crystal, space group, theory, result
Mg5Zn2O7, Immm, SevenNet-l3i5 (machine-learned potential), unit cell volume 274.7 Å³; number of atoms in the cell 28
Heusler MgNi2Sb, -, LDA, cell volume (Z = 4) 221.2 Å³
PdCu3, Cmcm, r2SCAN+SOC, cell volume 199.3 Å³; number of formula units Z 4
InGeSb2, R-3m, optB88-vdW, cell volume V (hexagonal axes) 333.7 Å³; number of formula units Z 3
Tl2Y2S3O, Pm, MACE-MPA-0 (machine-learned potential), cell volume V 200.9 Å³; number of formula units Z 1
2H-niobium diselenide, -, rVV10, cell volume (Z = 2) 138.3 Å³
chalcopyrite-type NaPN2, -, PET-OMAD-S (machine-learned potential), volume of the unit cell 173.3 Å³; number of formula units Z 4
Pd2GeSi, Pmn21, MACE-MPA-0 (machine-learned potential), cell volume V 124.2 Å³; number of formula units Z 2; volume per atom 15.52 Å³
Cu2Ta4O11, C2, r2SCAN+U, volume of the conventional unit cell (68 atoms) 837.1 Å³
Sc2PtCuAl4, Amm2, PET-MAD-S 1.6 (machine-learned potential), cell volume (Z = 2) 268.7 Å³
antimony trifluoride (SbF3), Pm-3m, LDA, conventional cell volume (4 atoms) 83.97 Å³
silica (SiO2), C2/m, r2SCAN+rVV10, cell volume 1858 Å³; number of formula units Z 40
Li2MgCdCl6, R3, r²SCAN, cell volume V (hexagonal axes) 624.0 Å³; number of formula units Z 3
EuIn2Ga8HfF36, C2, r²SCAN, volume of the unit cell 1249 Å³; number of formula units Z 2
wurtzite zinc oxide, P63mc, PBEsol, volume of the conventional unit cell 47.44 Å³; number of formula units Z 2
CaMg3, Cmcm, r²SCAN, cell volume 429.6 Å³; number of atoms in the cell 16; volume per atom 26.85 Å³